According to r²SCAN, FeSc2Mg (P4/mmm) has a unit-cell volume of 77.10 Å³, a number of formula units Z of 1 and a volume per atom of 19.28 Å³.
According to MACE-MPA-0 (machine-learned potential), CoFeSrP2 (I-4m2) has a conventional cell volume of 164.4 Å³, a number of formula units Z of 2 and a volume per atom of 16.44 Å³.
At the PET-OMat-S (machine-learned potential) level, Hf2LaKO6 (Pmm2) shows a unit cell volume (10 atoms) of 140.9 Å³.
According to GGA-PBEsol, Ag4Pd5 (I4/mmm) has a unit cell volume of 276.9 Å³ and a number of formula units Z of 2.
According to r²SCAN, Zr3TiFe8 (R3m) has a unit cell volume (hexagonal axes) of 522.7 Å³ and a number of atoms in the cell of 36.
At the r²SCAN level, AlCuSi2As4 (Pmn21) shows a volume of the unit cell (Z = 2) of 337.3 Å³.
At the PET-MAD-S 1.6+D3(BJ) (machine-learned potential) level, PS2 (C2) shows a unit cell volume of 565.0 Å³ and a number of atoms in the cell of 24.
At the PBEsol+D3 level, Rb3SeF (Pm-3m) shows a volume of the unit cell of 150.6 Å³ and a number of formula units Z of 1.
According to GGA-PBEsol, Zn3Sr2 (Cmce) has a unit cell volume (Z = 4) of 499.9 Å³.
According to GGA-PBEsol, rutile platinum(IV) oxide has a cell volume V of 65.40 Å³ and a number of formula units Z of 2.
At the EAM (force field) level, Ni3Pt2Co2 (P-1) shows a cell volume (7 atoms) of 82.33 Å³ and a volume per atom of 11.76 Å³.
At the GGA-PBEsol level, CoMoNb (P3m1) shows a volume of the conventional unit cell of 43.50 Å³ and a number of atoms in the cell of 3.